First-principles data

Task: estimate the HSE06 result for Sr4NiTaO8 (space group No. 65).
Answer: theoretical energy gap 1.78 eV

Task: estimate the r2SCAN+rVV10 result for Sr2PdPt (space group No. 38).
Answer: compression modulus 52 GPa

Task: estimate the r2SCAN+rVV10 shifted to the HSE06 gap result for Cs3Y3PuS8 (space group No. 166).
Answer: theoretical absorption edge offset above E_g 0.18 eV, absorption threshold for vertical transitions at α = 10 μm⁻¹ 4.02 eV, absorption coefficient at 589 nm from direct transitions 0.00 per μm and ideal solar cell efficiency for a 0.5 μm thick absorber with direct absorption only 16.7 %

Task: estimate the r2SCAN+rVV10 result for Pnma SrCO3(100) with a P42/mnm MoO2(100) overlayer.
Answer: smallest cross-interface atomic separation 2.13 Å and interface dipole 2.50 eV

Task: estimate the PBEsol result for TiPd5P (space group No. 123).
Answer: atomic volume 14.6 Å^3/atom

Task: estimate the r2SCAN result for SrGeS2 (space group No. 6).
Answer: elastic modulus c44 34.1 GPa, elastic modulus c55 21.6 GPa, elastic modulus c66 43.9 GPa, elastic modulus c15 -7.4 GPa, elastic modulus c25 -0.4 GPa and elastic modulus c35 -6.7 GPa

Task: estimate the r2SCAN result for VMo (space group No. 221).
Answer: theoretical energy gap 0.00 eV

Q: What does r2SCAN give for Ti(IO3)4 (space group No. 2)?
A: The ΔE_hull is 0.0 meV per atom, the cohesive energy is 3.36 eV per atom, the mass density is 4.77 g/cm³ and the ΔE_f with SOC is -0.768 eV per atom.
As measured, Ti(IO3)4 (phase not stated) has a density of 4.08 g/cm³ (305 K, pycnometry).

Q: What does HSE06 give for interstitial carbon adjacent to substitutional tellurium in diamond cubic Si (space group No. 227)?
A: The total magnetization for charge state q = +2 is 0 μB.

Task: estimate the OFR2 result for BAl4Sb5 (space group No. 8).
Answer: hole effective mass (harmonic mean over directions) 0.171 mₑ

Q: What does r2SCAN give for LaSi2 on top of H-terminated diamond(111)?
A: The interface energy is -0.35 J m⁻².

Q: What does r2SCAN give for Ti10ZnSb5 (space group No. 97)?
A: The V_zz(Zn) is 4.98 ×10²¹ V/m², the asymmetry parameter of the electric field gradient at Zn is 0.00, the magnitude of the Zn quadrupole coupling constant is 14.7 MHz and the position of the highest-frequency peak in the zinc NQR spectrum is 4.40 MHz.